[r²SCAN] Zn2Ni3 (Fdd2, No. 43): density of states at the Fermi level = 0.62 per eV per atom
[r²SCAN] InAu10Ba (Pmmm, No. 47): density of states at the Fermi level = 0.35 per eV per atom